{"compound": "InS", "space_group": "P63/mmc", "method": "an independent-particle absorption spectrum (r2SCAN+rVV10, shifted to HSE06's gap)", "computed energy of the absorption threshold above the fundamental gap [eV]": 0.08, "refractive-index anisotropy at 589 nm": 0.238, "index of refraction n for 589 nm light": 2.77}